DFT results

Q: What does r2SCAN + spin-orbit coupling give for YAgBr₄ [C2/m]?
A: The valence-band spin splitting Δ_v is 0.00 meV, the linear-in-k valence-band spin-splitting parameter is 0.00 eV Å, the CB spin splitting is 0.00 meV and the linear spin-splitting coefficient of the conduction band is 0.00 eV Å.

Task: estimate the r2SCAN + spin-orbit coupling result for BaAgScS₃ [P2₁/m].
Answer: valence-band spin splitting Δ_v 0.00 meV, linear-in-k valence-band spin-splitting parameter 0.00 eV Å, CB spin splitting 0.00 meV and linear spin-splitting coefficient of the conduction band 0.00 eV Å

Q: What does r2SCAN + spin-orbit coupling give for GaVO4 [Pnc2]?
A: The valence-band spin splitting Δ_v is 8 meV and the CB spin splitting is 32 meV.

Task: estimate the r2SCAN + spin-orbit coupling result for CsInSnCl6 [P312].
Answer: valence-band spin splitting Δ_v 12 meV and CB spin splitting 0.00 meV

Q: What does r2SCAN + spin-orbit coupling give for (C₄H₄N₂)(C₆H₂O₄Cl₂) [P-1]?
A: The valence-band spin splitting Δ_v is 0.00 meV, the linear-in-k valence-band spin-splitting parameter is 0.00 eV Å, the CB spin splitting is 0.00 meV and the linear spin-splitting coefficient of the conduction band is 0.00 eV Å.

Q: What does r2SCAN + spin-orbit coupling give for Sr₄N₂S [Cmcm]?
A: The valence-band spin splitting Δ_v is 0.00 meV, the linear-in-k valence-band spin-splitting parameter is 0.00 eV Å, the CB spin splitting is 0.00 meV and the linear spin-splitting coefficient of the conduction band is 0.00 eV Å.

Q: What does r2SCAN + spin-orbit coupling give for Ca₃GeBr₈ [R-3m]?
A: The valence-band spin splitting Δ_v is 0.00 meV, the linear-in-k valence-band spin-splitting parameter is 0.00 eV Å, the CB spin splitting is 0.00 meV and the linear spin-splitting coefficient of the conduction band is 0.00 eV Å.